Crystal  Space group  Functional  Remark  Result
BaRhSb  P2₁3  r2SCAN+rVV10  -  nearest-neighbour bond length d(Rh–Sb) 2.53 Å; nearest-neighbour bond length d(Ba–Rh) 3.23 Å
film of Pbam PbZrO₃(001) (distorted by relaxation) on P6₃mc MoN(101̄0)  -  r2SCAN+rVV10  it rests on a soft mode; an idealized interface; this method failed its lab check  relaxed-ion A/C of the interface 1.3 m²/F; static EOT adder with relaxed ions 0.5 Å
BaScPt₂Zn  I4̄m2  DFT-r2SCAN  -  unscreened Drude ħω_p 3.45 eV; minimum Drude plasma frequency over polarization directions 3.26 eV; lowest plasmon energy 7.85 eV; −Re(ε)/Im(ε) at a wavelength of 633 nm 0.24; solar-weighted absorptance of an optically thick sample 47 %; luminous transmittance of a 10 nm thick film 41 %
Mn2Co3Ge  Cmmm  DFT-r2SCAN  -  compression modulus 178 GPa